Computed values

## Fe6Ga5 (#12)
r²SCAN results
mean onsite force constant of the iron atoms: 137 N/m
mean onsite force constant of the gallium atoms: 125 N/m

## Sr2SnO4 (P42/ncm)
HSE06 results
onset of the high-absorption region (α ≥ 10/μm): 5.666 eV
optical reflectance for 589 nm light: 8.677 %
n at 589 nm: 1.835
absorption index k at 589 nm: 0.000
n at 193 nm: 2.177
absorption index k at 193 nm: 0.231

## Al3CuLiNiZr3 (#190)
r²SCAN results
heat of formation: -0.43 eV per atom

## MnCo7 (Fm-3m)
GGA-PBEsol results
lattice constant a: 6.954 Å
ρ_calc: 9.232 g/cm3
average nearest-neighbor distance: 2.459 Å
shortest Mn–neighbor distance in the first coordination shell: 2.459 Å
longest Mn–X distance (X = first-shell neighbor): 2.459 Å

## GaO6TeY (#163)
r²SCAN results
electron density-of-states effective mass: 0.49 m_0
electron effective density of states (Nc) at room temperature: 8.6e+18 cm⁻³
CB1–CB2 separation: 0.81 eV
mh: 6.2 m_0
DOS effective mass m*_DOS (holes): 18 m_0
NV (300 K): 1.8e+21 cm⁻³

## CaMg2Sr2 (#127)
r²SCAN results
Drude plasma frequency: 3.90 eV
rms Fermi velocity ⟨v_F²⟩^(1/2): 4.86 ×10⁵ m/s
figure of merit ρ0λ: 16.7 ×10⁻¹⁶ Ω m²
minimum plasma frequency: 3.73 eV
maximum plasma frequency: 4.22 eV
ρ × λ (best axis): 14.8 ×10⁻¹⁶ Ω m²

## Ag2BaGeSe4 (#23), As-on-Se substitution (As_Se), site fraction 1/16
GGA-PBEsol results
energy of substitution: 1.18 eV

## Gd3Mg3TlIn2 (P-62m)
r²SCAN results
average Bader volume of Gd: 22.0 Å3
average Bader volume of Mg: 9.0 Å3
average Bader volume of Tl: 50.9 Å3
average Bader volume of In: 44.8 Å3

## CuMoO6Sb (#102)
r²SCAN results
average spin moment ms per Cu site including the moments it induces: 0.77 Bohr magnetons
average spin moment ms per Mo site including the moments it induces: 0.77 Bohr magnetons

## Ta4Ti (#166)
HSE06 results
lowest zone-center optical phonon frequency (negative if imaginary): 68.51 1/cm

## C3CoN3Sr3 (#176), missing C atom (V_C)
r²SCAN with HSE06 band edges results
zero-phonon line energy E_ZPL for capture of an electron by the defect with charge 0: 0.85 eV
relaxation energy E_rel (electron capture, initial charge 0): 0.42 eV
mean phonon energy Eph for capture of an electron by the 0 charge state: 71 meV
classical energy barrier to non-radiative electron capture by the defect in charge state 0: 0.11 eV

## PtTiZn (#99)
PET-OMat-S (machine-learned potential) results
bulk elastic modulus: 136 GPa

## ZnInGaO4 (Cmcm, #63), Sm atom occupying an In lattice site, optimal growth conditions for forming the defect
r²SCAN with HSE06 band edges results
formation energy in the 0 charge state with the Fermi level at the valence band maximum: 0.74 eV

## BiPd2Y (#59)
r²SCAN results
ρλ along the worst axis: 64.4 ×10⁻¹⁶ Ω m²

## Ca6OSSi2 (#12)
r²SCAN results
effective mass of electrons: 0.26 m_0

## Al8O14Si (#26)
r²SCAN results
elastic stiffness C11: 366 GPa
elastic stiffness C12: 99.4 GPa
elastic stiffness C13: 73.9 GPa
elastic stiffness C22: 152 GPa
elastic stiffness C23: 68.3 GPa
elastic stiffness C33: 198 GPa

## MoO8V2 (#8)
r²SCAN and r²SCAN+rVV10 results
remark: has imaginary modes
ε∞: 5.73
optical index n: 2.39
birefringence Δn: 0.625
sub-gap reflectivity R: 0.169
electronic part of the polarisability (αel): 20.8 Å³ per formula unit
highest infrared-active longitudinal optical mode frequency: 1083 1/cm

## SiTe4Zn2 (#82)
r²SCAN+rVV10 results
bulk elastic modulus: 40 GPa

## R-3m PtCoO2(0001) on R-3 Y6WO12(10-11)
r²SCAN+rVV10 results
remark: this method failed a lab check: work of separation
interfacial work of separation: 2.48 J/m2

## Cr3RhN (Pm-3m)
r²SCAN results
shear modulus: 100 GPa
Young's modulus E: 249 GPa
Poisson's ratio: 0.24
ρ_calc: 7.48 g/cm3
bulk modulus −V(∂P/∂V): 161 GPa
A^U: 0.12

## CdO7Rb4Si2 (#2)
r²SCAN shifted to the HSE06 gap results
long-wavelength refractive index: 1.60
ε∞: 2.57
n at 589 nm: 1.62
birefringence in the long-wavelength limit: 0.050
Δn at 589 nm: 0.055
Abbe no.: 46

## green phase BaCuDy2O5
r²SCAN results
hole effective mass along the a axis: 9.8 m_0
b-axis hole mass mh,b: 16 m_0
effective hole mass along the crystallographic c axis: 35 m_0

## rock-salt CsF (Fm-3m)
r²SCAN results
orientation-averaged Young's modulus: 28.3 GPa
second-order elastic constant C11: 51.2 GPa
second-order elastic constant C33: 51.2 GPa
experimental value: Young's modulus 25.41 GPa (NaCl structure, polycrystal, 298 K, Voigt-Reuss-Hill average of single-crystal constants, from single-crystal elastic constants), C11 50.8 GPa (300 K)

## La2MgO4 (#64)
vdW-DF2 results
volume per atom: 14.8 A^3/atom

## AcGaS3 (#12)
r²SCAN+rVV10 results
electron density-of-states effective mass: 0.52 m_0
electron effective density of states (Nc) at room temperature: 9.4e+18 cm⁻³
CB1–CB2 separation: 0.45 eV
mh: 1.0 m_0
DOS effective mass m*_DOS (holes): 1.1 m_0
NV (300 K): 2.8e+19 cm⁻³

## N4Sc4Ti (#87), (110)-oriented surface, half a plane of Ti termination above ScN
r²SCAN results
vacuum work function: 2.77 eV

## In4Mg7 (#187)
r²SCAN results
average Bader volume of Mg: 8.7 Å3
average Bader volume of In: 49.0 Å3

## Rh2SnTa (#139)
r²SCAN results
interband contribution to ε2 at 3 eV: 21
interband contribution to ε2 at 5 eV: 13

## BeHgS2 (#122)
r²SCAN results
remark: signs depend on the cell's orientation
63 component of the linear electro-optic tensor r: -11.4 pm/V
41 component of the linear electro-optic tensor r: -4.33 pm/V

## AlAu4In2Sr2 (#139)
r²SCAN results
ρλ along the worst axis: 15.1 ×10⁻¹⁶ Ω m²

## matlockite-type BiClO, after r2SCAN+rVV10 structural relaxation
G0W0 and the Bethe-Salpeter equation, for the lowest exciton, which may be dark or indirect results
remark: estimated for the indirect exciton, with the direct one at 4.11 eV
calculated Eg (optical): 3.78 eV
experimental value: band gap 3.44 eV

## CaLaCrVO6 (Pc)
r²SCAN+U results
average spin moment ms per Cr site including the moments it induces: 3 Bohr magnetons
average spin moment ms per V site including the moments it induces: 1 Bohr magnetons